Simulation summary

WNb3 (P4/mmm) by MACE-MPA-0 (machine-learned potential) => unit cell volume 70.83 Å³, number of atoms in the cell 4
BiHgO2Cl (Pnma, #62) by r²SCAN+rVV10 => unit cell volume 411.0 Å³, number of atoms in the cell 20
CsTlCl3 (Pm-3m, #221) by optB86b-vdW => volume of the unit cell (Z = 1) 165.6 Å³
Si4Ge3C (P3m1) by PET-MAD-S 1.6 (machine-learned potential) => volume of the conventional unit cell 147.2 Å³, number of atoms in the cell 8, volume per atom 18.40 Å³
Sc4In3Ge (Pmm2, #25) by MACE-MPA-0 (machine-learned potential) => conventional cell volume 184.1 Å³, number of formula units Z 1
PdPtAgGa (I4/mmm, #139) by WC => volume of the conventional unit cell (16 atoms) 241.6 Å³, volume per atom 15.10 Å³
PaHfTe4 (P2/m) by r²SCAN+rVV10 => conventional cell volume (6 atoms) 202.1 Å³, volume per atom 33.69 Å³
Ca2Pd5PtAl4 (Cmmm, #65) by DFT (LDA) => cell volume (24 atoms) 408.3 Å³
Li2TlSbBr6 (R-3, #148) by DFT-r2SCAN => volume of the unit cell (hexagonal axes) 991.7 Å³, number of formula units Z 3
ZrTaGa4Al6 (I-42m, #121) by mBEEF (remark: doubtful: the cell isn't fully relaxed) => cell volume (24 atoms) 409.9 Å³, volume per atom 17.08 Å³
Cu3BiS4 (I-42m) by PET-OMAD-S (machine-learned potential) => unit-cell volume 314.0 Å³, number of atoms in the cell 16, volume per atom 19.62 Å³
BaPbTi2O6 (Fm-3m, #225) by MACE-MPA-0 (machine-learned potential) => unit cell volume (40 atoms) 513.8 Å³, volume per atom 12.84 Å³